{"compound": "monoclinic CoTaSe2", "space_group": "P2_1/c, No. 14", "method": "r2SCAN+rVV10", "magnetic moment [μB/formula unit]": 0.00}